Simulation summary

With r2SCAN+rVV10, we obtain for a BaNb4O6 (001)/Y3Ge5 (001) junction an ideal work of separation (W_sep) of 1.24 J m⁻², a shortest nearest-neighbour distance across the interface of 2.29 Å and a work function difference (film minus the substrate) of -1.57 eV.